Simulation summary

| Formula | Method | Cell volume [Å³] | Number of formula units Z | Volume per atom [Å³] |
|---|---|---|---|---|
| zinc blende GaN | PBEsol | 91.07 | 4 | 11.38 |